Simulation summary

Q: What does r2SCAN+SOC give for a neutral Mo-on-W antisite (8-fold site) in Ta2W3Mo2 (C2/m) (28-atom cell, from the pure elements)?
A: The formation energy is -0.1 eV.

Q: What does PBEsol give for hexagonal rhodium monoboride?
A: The phonon-limited resistivity at 300 K along the best direction is 5.63 μΩ cm, the ratio of the highest to the lowest resistivity by direction is 1.55, the phonon-limited resistivity at 77 K by Ziman's formula is 0.86 μΩ cm, the rise of the phonon-limited resistivity with temperature at 300 K is 0.412 % per K, the Drude lifetime of the electrons at 300 K is 28.7 fs and the plasma energy in PBEsol is 4.81 eV.